Calculated properties

MnTa2O6 (P42/mnm) was studied in r2SCAN+U, where its bulk over shear modulus equals 2.21, its longitudinal sound speed equals 6.27 km/s, its transverse sound speed equals 3.33 km/s, its mean sound speed equals 3.72 km/s, its Debye temperature equals 486 K and its minimum lattice thermal conductivity equals 1.4 W/(m K). Ag6AuIn (P-6m2) was studied in r²SCAN (remark: metallic, and in good metals electrons carry most of the heat), where its bulk over shear modulus equals 3.46, its longitudinal sound speed equals 3.59 km/s, its transverse sound speed equals 1.64 km/s, its mean sound speed equals 1.85 km/s, its Debye temperature equals 211 K and its minimum lattice thermal conductivity equals 0.56 W/(m K). Within r²SCAN, Na6MnS4 (P63mc) is found to have a bulk over shear modulus of 2.27, a longitudinal sound speed of 4.87 km/s, a transverse sound speed of 2.57 km/s, a mean sound speed of 2.87 km/s, a Debye temperature of 306 K and a minimum lattice thermal conductivity of 0.71 W/(m K). SrAg3In9 (C2/m) was studied in r²SCAN (remark: metallic, and in good metals electrons carry most of the heat), where its bulk over shear modulus equals 6.90, its longitudinal sound speed equals 2.81 km/s, its transverse sound speed equals 0.98 km/s, its mean sound speed equals 1.12 km/s, its Debye temperature equals 115 K and its minimum lattice thermal conductivity equals 0.32 W/(m K). Within r2SCAN+rVV10, Ba3Zn2Bi2Sb2 (C2/m) (remark: metallic, and in good metals electrons carry most of the heat) is found to have a bulk over shear modulus of 1.72, a longitudinal sound speed of 3.09 km/s, a transverse sound speed of 1.77 km/s, a mean sound speed of 1.96 km/s, a Debye temperature of 181 K and a minimum lattice thermal conductivity of 0.35 W/(m K). CaAuF4 (I4/mcm) was studied in r²SCAN, where its bulk over shear modulus equals 2.68, its longitudinal sound speed equals 4.48 km/s, its transverse sound speed equals 2.23 km/s, its mean sound speed equals 2.51 km/s, its Debye temperature equals 309 K and its minimum lattice thermal conductivity equals 0.85 W/(m K). Within r²SCAN, TiFeIrGa (F-43m) is found to have a bulk over shear modulus of 1.67, a longitudinal sound speed of 5.62 km/s, a transverse sound speed of 3.25 km/s, a mean sound speed of 3.60 km/s, a Debye temperature of 453 K and a minimum lattice thermal conductivity of 1.2 W/(m K). Ti2Ni3Zn (P-3m1) was studied in r²SCAN (remark: metallic, and in good metals electrons carry most of the heat), where its bulk over shear modulus equals 3.06, its longitudinal sound speed equals 5.80 km/s, its transverse sound speed equals 2.77 km/s, its mean sound speed equals 3.11 km/s, its Debye temperature equals 397 K and its minimum lattice thermal conductivity equals 1.2 W/(m K). Within r²SCAN, YRuZn (Imma) (remark: metallic, and in good metals electrons carry most of the heat) is found to have a bulk over shear modulus of 2.96, a longitudinal sound speed of 4.68 km/s, a transverse sound speed of 2.26 km/s, a mean sound speed of 2.54 km/s, a Debye temperature of 289 K and a minimum lattice thermal conductivity of 0.75 W/(m K). Within r2SCAN+U, Fe3TiV2(PO4)6 (P1) is found to have a bulk over shear modulus of 2.98, a longitudinal sound speed of 7.95 km/s, a transverse sound speed of 3.83 km/s, a mean sound speed of 4.30 km/s, a Debye temperature of 560 K and a minimum lattice thermal conductivity of 1.7 W/(m K). Gd2O2Te (I4/mmm) was studied in r²SCAN, where its bulk over shear modulus equals 2.00, its longitudinal sound speed equals 4.16 km/s, its transverse sound speed equals 2.28 km/s, its mean sound speed equals 2.54 km/s, its Debye temperature equals 279 K and its minimum lattice thermal conductivity equals 0.66 W/(m K). Sc3Hf5P8 (R-3m) was studied in r²SCAN (remark: metallic, and in good metals electrons carry most of the heat), where its bulk over shear modulus equals 1.57, its longitudinal sound speed equals 5.77 km/s, its transverse sound speed equals 3.38 km/s, its mean sound speed equals 3.75 km/s, its Debye temperature equals 425 K and its minimum lattice thermal conductivity equals 1.0 W/(m K). Within r²SCAN, Sr4Zn3Ge (Pmm2) (remark: metallic, and in good metals electrons carry most of the heat) is found to have a bulk over shear modulus of 1.82, a longitudinal sound speed of 3.48 km/s, a transverse sound speed of 1.96 km/s, a mean sound speed of 2.18 km/s, a Debye temperature of 207 K and a minimum lattice thermal conductivity of 0.42 W/(m K). MnAuO3 (P21/m) was studied in r2SCAN+U, where its bulk over shear modulus equals 2.06, its longitudinal sound speed equals 4.31 km/s, its transverse sound speed equals 2.34 km/s, its mean sound speed equals 2.61 km/s, its Debye temperature equals 330 K and its minimum lattice thermal conductivity equals 0.90 W/(m K). Within r²SCAN, pyrite-type CdS2 (Pa-3) is found to have a bulk over shear modulus of 2.54, a longitudinal sound speed of 4.72 km/s, a transverse sound speed of 2.40 km/s, a mean sound speed of 2.69 km/s, a Debye temperature of 289 K and a minimum lattice thermal conductivity of 0.69 W/(m K). La6C2NS3 (C2/m) was studied in r²SCAN (remark: metallic, and in good metals electrons carry most of the heat), where its bulk over shear modulus equals 1.84, its longitudinal sound speed equals 5.29 km/s, its transverse sound speed equals 2.97 km/s, its mean sound speed equals 3.31 km/s, its Debye temperature equals 346 K and its minimum lattice thermal conductivity equals 0.77 W/(m K).